Crystal, Space group, observed, Theory, Isochoric molar heat capacity at 50 K [J/(mol K)], Isochoric molar heat capacity at 100 K [J/(mol K)], Isochoric molar heat capacity at 200 K [J/(mol K)], Isochoric molar heat capacity at 298 K [J/(mol K)], Isochoric molar heat capacity at 600 K [J/(mol K)], Isochoric molar heat capacity at 1000 K [J/(mol K)]
FeAuO4, I41md, -, r2SCAN+U, 13.8, 43.8, 87.0, 111.6, 138.0, 145.2
tetragonal CuAlSnSe4, "I-4, No. 82", -, r2SCAN+rVV10, 61.6, 112.7, 151.2, 163.1, 171.5, 173.6
Ruddlesden-Popper SrLa2Al2O7, -, -, r²SCAN, 32, 95, 186, 233, 278, 292
tetragonal TlAgI2, "I4/mcm, No. 140", -, r2SCAN+rVV10, 75.6, 92.0, 97.6, 98.8, 99.6, 99.6
O3-type sodium chromium disulfide (NaCrS2), "R-3m, No. 166", -, r²SCAN, 13.2, 46.0, 79.6, 89.6, 97.2, 98.8
hauerite (manganese disulfide) (MnS2), -, heat capacity 70.1 J/(mol K) (298 K), r²SCAN, 15.3, 39.6, 60.6, 67.5, 72.9, 74.1
monoclinic La2W3O12 (lanthanum(III) tungstate), "C2/c, No. 15", -, r²SCAN, 75, 162, 264, 318, 388, 410
Ba2Zr3S8, C2/m, -, r2SCAN+rVV10, 90, 186, 272, 298, 317, 322